DFT results

r2SCAN run on HfZrTiN₃ (space group P3₁12, #151) finished: unit cell volume (Z = 3) = 201.1 Å³
r2SCAN+U run on Sr₅W₃O₁₄ (space group P2₁/c, #14) finished: unit cell volume (Z = 2) = 616.4 Å³